{"compound": "monoclinic Hg2OS", "space_group": "Cm, monoclinic", "method": "DFT-PBEsol", "unit cell volume (Z = 4) [Å³]": 321.8}
{"compound": "Rh", "method": "HSEsol", "volume of the conventional unit cell (4 atoms) [Å³]": 52.68, "volume per atom [Å³]": 13.17}
{"compound": "tetragonal intermetallic Sr5CaMg2Ag4", "space_group": "I4/mmm, tetragonal", "method": "DFT (r2SCAN)", "unit cell volume [Å³]": 747.7, "number of formula units Z": 2}
{"compound": "RbN3", "space_group": "R-3m", "method": "DFT (r2SCAN)", "cell volume (hexagonal axes) [Å³]": 282.0, "number of formula units Z": 3}
{"compound": "hexagonal Be3N2", "method": "r2SCANh", "conventional cell volume [Å³]": 67.40, "number of formula units Z": 2}
{"compound": "orthorhombic intermetallic Pd4In", "space_group": "Imma, orthorhombic", "method": "HSE03", "cell volume (Z = 4) [Å³]": 320.9, "volume per atom [Å³]": 16.05}
{"compound": "monoclinic Al3BN2Sb2", "space_group": "Pm, monoclinic", "method": "DFT (LDA)", "cell volume [Å³]": 127.6, "number of atoms in the cell": 8}
{"compound": "tetragonal barium calcium selenide BaCaSe2", "space_group": "P4/mmm, tetragonal", "method": "DFT-PBEsol", "unit cell volume [Å³]": 123.5, "number of formula units Z": 1}
{"compound": "tetragonal titanium vanadium oxide TiVO4", "space_group": "I41md, tetragonal", "method": "MACE-MPA-0 (machine-learned potential)", "conventional cell volume [Å³]": 252.6, "number of atoms in the cell": 24}
{"compound": "full-Heusler MnCo2Si", "method": "hybrid DFT (HSE06)", "volume of the conventional unit cell (16 atoms) [Å³]": 175.5, "volume per atom [Å³]": 10.97}
{"compound": "tetragonal BaPbTiSnO6", "space_group": "I-4, tetragonal", "method": "DFT-PBEsol", "volume of the conventional unit cell (Z = 2) [Å³]": 260.3}
{"compound": "CuC2O4·3H2O", "space_group": "Pcca", "method": "r2SCAN+U+rVV10", "unit cell volume (Z = 4) [Å³]": 609.3}